Calculated properties

LaBiSb (Cmce) by r2SCAN+rVV10 → net magnetic moment 0.00 μB per formula unit
BaYCuCoO5 (P4/nmm) by r2SCAN+U → net moment 0.00 μB/formula unit
NpMn2Ge2 (I4/mmm) by DFT (PBEsol) (remark: not the ground state) → magnetic moment 7.25 μB per formula unit
elpasolite cesium lithium lanthanum chloride by DFT (PBEsol) → total spin moment per formula unit 0.00 μB
Sr3Ti4V2O15 (P1) by PBE+U (remark: another spin order may be lower) → magnetic moment per formula unit 1.99 μB
V2MoSe4Te2 (P-6m2) by TASK (remark: another spin order may be lower) → magnetic moment 2.06 μB per formula unit
MoI2 (molybdenum(II) iodide) (Cmce) by DFT (r2SCAN) → net magnetic moment 0.00 μB per formula unit
NpPd2Ge2 (I4/mmm) by DFT (PBE) → total magnetic moment per formula unit 0.00 μB
Mg4CuO5 (Immm) by DFT (PBEsol) (remark: another spin order may be lower) → total spin moment 0.92 μB/formula unit
Fe4Pt (I4/mmm) by DFT (r2SCAN) → magnetic moment 12.01 μB per formula unit
C15 PuNi2 by DFT (PBE) → net moment per formula unit 5.1 μB
Pb3Zn3V2TeO14 (P321) by DFT (r2SCAN) → net moment 0.00 μB per formula unit
Ti48PbSi15 (P-6m2) by DFT (r2SCAN) → total spin moment 0.00 μB/formula unit
NaCaGaN2 (P2/m) by r2SCAN+rVV10 → total spin moment per formula unit 0.00 μB
LiV(HPO4)(PO4) (Pc) by r2SCAN+U (remark: the magnetic order is undecided) → net moment 1.00 μB per formula unit
TiCrB (P-62m) by rev-vdW-DF2 → net moment 0.70 μB/formula unit